First-principles data

MnLiI4 (P2/m) by DFT-HSE06 -> calculated energy gap for one spin direction 3.17 eV
Pr3Au3Bi4 (I-43d) by r2SCAN+rVV10 (remark: 4f levels left out) -> calculated band gap E_g 0.57 eV
La5Ge2C2(110) (Pbam), Ge termination above 2 La and, on the other side, La termination above Ge by DFT-r2SCAN -> averaged surface energy E_surf 0.90 J m-2, isotropic part of the mean tensile surface stress 1.0 N/m
SnAu2Ge (R-3m) by DFT-r2SCAN -> density of states at the Fermi level 0.45 per eV per atom